## Al21Zn8LiTe40 (P-4)
HSE06 hybrid DFT results
total spin moment: 0.00 μB per formula unit